Simulation summary

- BaAl4Se7 (Pmn21): r2SCAN+rVV10 electron mass (along a) 0.20 m_e, electron mass (along c) 0.86 m_e, electron mass (along b) 1.5 m_e
- monoclinic AgMn(SeO₄)₂ (C2/m): r2SCAN electron mass (along b) 2.4 m_e, electron mass (at 2° from [10−1]) 2.9 m_e, electron mass (at 7° from [101]) 7.3 m_e
- triclinic KNa₂TiCl₆ (potassium sodium titanium chloride) (P1): r2SCAN+U+rVV10 electron mass (at 5° from [11−1]) 15 m_e, electron mass (at 11° from [111]) 22 m_e
- Rb3AcPu2O9 (P-3m1): r2SCAN electron mass (in the ab plane) 10 m_e